compound & space group & system & theory & remark & bulk elastic modulus [GPa] \\
\hline
Ca3Sc(BO3)3 & R-3 & - & r2SCAN & - & 47 \\
iridium boride Ir2B3 & P63/mmc & - & r2SCAN & - & 301 \\
Ca3Ge2As4 & P21/c & - & r2SCAN & - & 51 \\
LiNb4O6 & Pmmm & - & r2SCAN & - & 195 \\
Nb-V-Au compound NbVAu2 & P4/mmm & - & optPBE-vdW & - & 169 \\
MnPd2Ga & Fm-3m & - & MACE-MPA-0 (machine-learned potential) & - & 152 \\
NaCa3Gd4Ti3Ta4NbO28 & P1 & - & r2SCAN & - & 120 \\
CuGe2As3 & Cc & - & r2SCAN & - & 72 \\
Mg-Ru-Ir compound MgRuIr2 & P4/mmm & - & r2SCAN & - & 225 \\
Ca-Zr-Pd compound Ca3ZrPd4 & P4/mmm & - & PBEsol & - & 74 \\
Ta-Nb-Sn compound TaNbSn & I4mm & - & r2SCAN & - & 170 \\
Ti-W compound Ti3W5 & Pmm2 & - & PET-OMAD-S (machine-learned potential) & - & 219 \\
cementite-type Cr3C & - & - & PET-OMat-S (machine-learned potential) & - & 271 \\
Y-Pd-Zn compound YPd9Zn2 & P4/mmm & - & r2SCAN & - & 156 \\
Mn-Co-Ni compound MnCoNi4 & Pmmm & - & r2SCAN & - & 190 \\
Sb4O4BrF3 & Pm & - & r²SCAN+rVV10 & - & 26 \\
MgZnS2 & P3m1 & 1 + 1 superlattice & PBEsol & - & 67 \\
Fe-Zn-Ga compound Fe2ZnGa & P4/mmm & - & r2SCAN & - & 139 \\
palladium nickel fluoride Pd2NiF8 & C2/m & - & MACE-MPA-0 (machine-learned potential) & not the ground state & 64 \\
V3(PO4)2 & Cmc21 & - & r²SCAN+U & - & 101 \\
Pd-Ag-Zn compound Pd4Ag3Zn & I4/mmm & - & r2SCAN & - & 141 \\
strontium palladium copper silicide Sr2Pd3CuSi4 & P-4m2 & - & r2SCAN & - & 99 \\
CdGa2GeAs4 & I-42m & - & r2SCAN & - & 66 \\
MgZrSe2 & P63/mmc & - & r2SCAN & - & 91 \\